Computed values

TiPtO4 [No. 10] was studied in rev-vdW-DF2, where its cell volume equals 64.92 Å³ and its number of atoms in the cell equals 6.
Within r²SCAN-L, Tl2TeI6 [No. 14] is found to have a cell volume (Z = 2) of 765.7 Å³.